Simulation summary

BaCuP (space group P63/mmc, hexagonal) was studied in WC, where its formation energy from the elements equals -0.8 eV atom⁻¹.